Computed values

Task: estimate the DFT (r2SCAN) result for Zr2Zn2GaAl (#187).
Answer: convex hull distance ΔE_hull 12 meV per atom, cohesive energy per atom 3.99 eV atom⁻¹, DOS at E_F 0.35 per eV per atom, band-structure Sommerfeld coefficient γ_band 4.92 mJ/(mol K²) and volumetric mass density 6.58 g/cc

Task: estimate the r²SCAN+rVV10 result for Ba2GeSbAs (#11).
Answer: convex hull distance ΔE_hull 70 meV per atom, cohesive energy per atom 3.85 eV atom⁻¹, DOS at E_F 0.11 per eV per atom, band-structure Sommerfeld coefficient γ_band 1.25 mJ/(mol K²), volumetric mass density 5.08 g/cc and formation energy per atom including spin-orbit coupling -0.979 eV atom⁻¹

Q: What does DFT (r2SCAN) give for Y2Cu3Zn (#8)?
A: The convex hull distance ΔE_hull is 6 meV per atom, the cohesive energy per atom is 3.86 eV atom⁻¹, the DOS at E_F is 0.64 per eV per atom, the band-structure Sommerfeld coefficient γ_band is 9.00 mJ/(mol K²) and the volumetric mass density is 6.65 g/cc.

Task: estimate the DFT (r2SCAN) result for Ni2AuSe4 (#2).
Answer: convex hull distance ΔE_hull 85 meV per atom, cohesive energy per atom 3.47 eV atom⁻¹, DOS at E_F 0.59 per eV per atom, band-structure Sommerfeld coefficient γ_band 9.66 mJ/(mol K²), volumetric mass density 6.85 g/cc and formation energy per atom including spin-orbit coupling -0.206 eV atom⁻¹

Q: What does DFT (r2SCAN) give for Ir3Ge (#140)?
A: The convex hull distance ΔE_hull is 71 meV per atom, the cohesive energy per atom is 6.41 eV atom⁻¹, the DOS at E_F is 0.58 per eV per atom, the band-structure Sommerfeld coefficient γ_band is 5.44 mJ/(mol K²), the volumetric mass density is 18.89 g/cc and the formation energy per atom including spin-orbit coupling is -0.078 eV atom⁻¹.

Task: estimate the DFT (r2SCAN) result for Zr3FeZn2 (Cmmm).
Answer: convex hull distance ΔE_hull 46 meV per atom, cohesive energy per atom 4.33 eV atom⁻¹, DOS at E_F 0.56 per eV per atom, band-structure Sommerfeld coefficient γ_band 7.92 mJ/(mol K²) and volumetric mass density 7.12 g/cc

Task: estimate the DFT (r2SCAN) result for Mg8CoAg2 (#71).
Answer: convex hull distance ΔE_hull 86 meV per atom, cohesive energy per atom 2.21 eV atom⁻¹, DOS at E_F 0.35 per eV per atom, band-structure Sommerfeld coefficient γ_band 9.1 mJ/(mol K²) and volumetric mass density 3.64 g/cc

Q: What does r²SCAN+rVV10 give for Ag2VSe4 (P-42m)?
A: The convex hull distance ΔE_hull is 119 meV per atom, the cohesive energy per atom is 3.47 eV atom⁻¹, the DOS at E_F is 0.52 per eV per atom, the band-structure Sommerfeld coefficient γ_band is 8.47 mJ/(mol K²) and the volumetric mass density is 5.12 g/cc.

Task: estimate the DFT (r2SCAN) result for Sr2Pt3Zn (#194).
Answer: convex hull distance ΔE_hull 36 meV per atom, cohesive energy per atom 4.53 eV atom⁻¹, DOS at E_F 0.45 per eV per atom, band-structure Sommerfeld coefficient γ_band 6.36 mJ/(mol K²), volumetric mass density 11.44 g/cc and formation energy per atom including spin-orbit coupling -0.808 eV atom⁻¹

Q: What does DFT (r2SCAN) give for Ti8FeAu3 (P4/mmm)?
A: The convex hull distance ΔE_hull is 75 meV per atom, the cohesive energy per atom is 4.67 eV atom⁻¹, the DOS at E_F is 0.47 per eV per atom, the band-structure Sommerfeld coefficient γ_band is 13.3 mJ/(mol K²), the volumetric mass density is 8.78 g/cc and the formation energy per atom including spin-orbit coupling is -0.318 eV atom⁻¹.

Q: What does DFT (r2SCAN) give for Am2Pd2Zn (#71)?
A: The convex hull distance ΔE_hull is 0.0 meV per atom, the cohesive energy per atom is 3.49 eV atom⁻¹, the DOS at E_F is 0.62 per eV per atom, the band-structure Sommerfeld coefficient γ_band is 7.35 mJ/(mol K²), the volumetric mass density is 11.6 g/cc and the formation energy per atom including spin-orbit coupling is -0.651 eV atom⁻¹.

Task: estimate the DFT (r2SCAN) result for La5Ni6Ga11 (Cmmm).
Answer: convex hull distance ΔE_hull 51 meV per atom, cohesive energy per atom 4.19 eV atom⁻¹, DOS at E_F 0.35 per eV per atom, band-structure Sommerfeld coefficient γ_band 18.0 mJ/(mol K²) and volumetric mass density 7.48 g/cc

Q: What does DFT (r2SCAN) give for Ba5Sr (#65)?
A: The convex hull distance ΔE_hull is 4 meV per atom, the cohesive energy per atom is 2.01 eV atom⁻¹, the DOS at E_F is 0.97 per eV per atom, the band-structure Sommerfeld coefficient γ_band is 13.68 mJ/(mol K²) and the volumetric mass density is 3.31 g/cc.

Task: estimate the DFT (r2SCAN) result for La4In3 (#148).
Answer: convex hull distance ΔE_hull 38 meV per atom, cohesive energy per atom 3.83 eV atom⁻¹, DOS at E_F 0.82 per eV per atom, band-structure Sommerfeld coefficient γ_band 13.44 mJ/(mol K²) and volumetric mass density 6.79 g/cc

Task: estimate the DFT (r2SCAN) result for AgV4Se8 (F-43m).
Answer: convex hull distance ΔE_hull 19 meV per atom, cohesive energy per atom 4.00 eV atom⁻¹, DOS at E_F 0.55 per eV per atom, band-structure Sommerfeld coefficient γ_band 17.0 mJ/(mol K²) and volumetric mass density 5.65 g/cc

Task: estimate the DFT (r2SCAN) result for SrAgIn4 (Cmcm).
Answer: convex hull distance ΔE_hull 6 meV per atom, cohesive energy per atom 2.73 eV atom⁻¹, DOS at E_F 0.30 per eV per atom, band-structure Sommerfeld coefficient γ_band 4.26 mJ/(mol K²) and volumetric mass density 7.00 g/cc

Task: estimate the DFT (r2SCAN) result for ZrIrCu2 (I4/mmm).
Answer: convex hull distance ΔE_hull 55 meV per atom, cohesive energy per atom 5.58 eV atom⁻¹, DOS at E_F 0.32 per eV per atom, band-structure Sommerfeld coefficient γ_band 3.00 mJ/(mol K²), volumetric mass density 11.7 g/cc and formation energy per atom including spin-orbit coupling -0.421 eV atom⁻¹

Task: estimate the DFT (r2SCAN) result for Sc4AuC2 (#63).
Answer: convex hull distance ΔE_hull 72 meV per atom, cohesive energy per atom 5.61 eV atom⁻¹, DOS at E_F 0.50 per eV per atom, band-structure Sommerfeld coefficient γ_band 8.26 mJ/(mol K²), volumetric mass density 5.72 g/cc and formation energy per atom including spin-orbit coupling -0.660 eV atom⁻¹

Q: What does DFT (r2SCAN) give for W2Rh3Ir3 (#6)?
A: The convex hull distance ΔE_hull is 1 meV per atom, the cohesive energy per atom is 7.04 eV atom⁻¹, the DOS at E_F is 0.64 per eV per atom, the band-structure Sommerfeld coefficient γ_band is 12.08 mJ/(mol K²), the volumetric mass density is 18.26 g/cc and the formation energy per atom including spin-orbit coupling is -0.330 eV atom⁻¹.

Q: What does DFT (r2SCAN) give for SrPd3Rh4O12 (#204)?
A: The convex hull distance ΔE_hull is 50 meV per atom, the cohesive energy per atom is 4.54 eV atom⁻¹, the DOS at E_F is 0.56 per eV per atom, the band-structure Sommerfeld coefficient γ_band is 26.6 mJ/(mol K²) and the volumetric mass density is 7.79 g/cc.

Q: What does DFT (r2SCAN) give for Cu4Ag (Pmmn)?
A: The convex hull distance ΔE_hull is 54 meV per atom, the cohesive energy per atom is 3.64 eV atom⁻¹, the DOS at E_F is 0.27 per eV per atom, the band-structure Sommerfeld coefficient γ_band is 3.25 mJ/(mol K²) and the volumetric mass density is 9.47 g/cc.

Q: What does DFT (r2SCAN) give for Ca2Rh12Ge7 (#174)?
A: The convex hull distance ΔE_hull is 0.0 meV per atom, the cohesive energy per atom is 5.27 eV atom⁻¹, the DOS at E_F is 0.47 per eV per atom, the band-structure Sommerfeld coefficient γ_band is 23.1 mJ/(mol K²) and the volumetric mass density is 9.24 g/cc.

Task: estimate the DFT (r2SCAN) result for NiPtZn2 (#59).
Answer: convex hull distance ΔE_hull 27 meV per atom, cohesive energy per atom 3.75 eV atom⁻¹, DOS at E_F 0.34 per eV per atom, band-structure Sommerfeld coefficient γ_band 3.24 mJ/(mol K²), volumetric mass density 12.28 g/cc and formation energy per atom including spin-orbit coupling -0.412 eV atom⁻¹

Q: What does DFT (r2SCAN) give for TlMnTiS3 (#63)?
A: The convex hull distance ΔE_hull is 59 meV per atom, the cohesive energy per atom is 4.27 eV atom⁻¹, the DOS at E_F is 0.28 per eV per atom, the band-structure Sommerfeld coefficient γ_band is 3.96 mJ/(mol K²), the volumetric mass density is 5.31 g/cc and the formation energy per atom including spin-orbit coupling is -1.097 eV atom⁻¹.